When Mg4Nb2S9 (P63/m) is calculated with r²SCAN, the volume of the unit cell (Z = 2) is 617.9 Å³.
We ran LDA on Ti (Im-3m) and found that its volume of the unit cell is 31.72 Å³ and its number of atoms in the cell is 2.
We ran PBE on Pr4V7Sn2Ge4 (No. 12) and found that its volume of the unit cell (Z = 2) is 717.4 Å³ and its volume per atom is 21.10 Å³.
We ran PET-MAD-S 1.6 (machine-learned potential) on MgZr2Sn (No. 123) and found that its volume of the unit cell (4 atoms) is 86.83 Å³.
When 2H-tungsten(IV) telluride is calculated with rev-vdW-DF2, the volume of the unit cell (6 atoms) is 152.8 Å³.
We ran r²SCAN on Eu2Ni3Sb4 (No. 115) and found that its volume of the unit cell is 200.6 Å³, its number of atoms in the cell is 9 and its volume per atom is 22.29 Å³.
We ran r²SCAN on Cr2Ru (No. 227) and found that its volume of the unit cell (24 atoms) is 288.4 Å³.
We ran r²SCAN on BaMg2Au2Ga2 (No. 166) and found that its volume of the unit cell (hexagonal axes, Z = 3) is 487.8 Å³.
When WZnAl2 (No. 139) is calculated with PBEsol, the volume of the unit cell (8 atoms) is 115.6 Å³ and the volume per atom is 14.45 Å³.
We ran r²SCAN on YZrCo2 (Amm2) and found that its volume of the unit cell (8 atoms) is 149.7 Å³.
We ran SevenNet-l3i5 (machine-learned potential) on ZrNbCN (No. 160) and found that its volume of the unit cell (hexagonal axes, Z = 3) is 143.4 Å³.
When Mg2Ni2Ta2O9 (No. 165) is calculated with r2SCANh, the volume of the unit cell (30 atoms) is 316.8 Å³.
We ran r²SCAN on HfAuAg (No. 107) and found that its volume of the unit cell is 110.0 Å³ and its number of atoms in the cell is 6.
When Pb3ZrTi2O9 (No. 6) is calculated with MACE-MPA-0+D3(BJ) (machine-learned potential), the volume of the unit cell is 203.8 Å³ and the number of formula units Z is 1.
We ran RPBE on Hg2Mg3S4Se (No. 160) and found that its volume of the unit cell (hexagonal axes) is 796.6 Å³ and its number of atoms in the cell is 30.
We ran r²SCAN on Na2BiSbO6 (No. 14) and found that its volume of the unit cell (20 atoms) is 242.0 Å³.
When MgHf4Nb6Sn4C8 (No. 10) is calculated with r²SCAN, the volume of the unit cell (23 atoms) is 355.6 Å³.
When K2NaVO8 (I-42m) is calculated with optB88-vdW+U, the volume of the unit cell is 319.7 Å³, the number of atoms in the cell is 24 and the volume per atom is 13.32 Å³.
We ran r2SCAN+rVV10 on RbKS2 (No. 189) and found that its volume of the unit cell is 382.3 Å³ and its number of formula units Z is 3.
When Ni3FeSe4 (No. 215) is calculated with r²SCAN, the volume of the unit cell (Z = 1) is 155.4 Å³ and the volume per atom is 19.42 Å³.
When Ag2Cu2O3 (No. 141) is calculated with r²SCAN, the volume of the unit cell is 371.2 Å³ and the number of atoms in the cell is 28.
We ran GFN1-xTB (tight binding) on ZrSi3C4 (P3m1) and found that its volume of the unit cell (Z = 2) is 204.2 Å³.
We ran PBE on NbRh (Pmma) and found that its volume of the unit cell (Z = 2) is 64.47 Å³.
When MoAl2 (No. 181) is calculated with PBEsol, the volume of the unit cell (9 atoms) is 135.8 Å³ and the volume per atom is 15.09 Å³.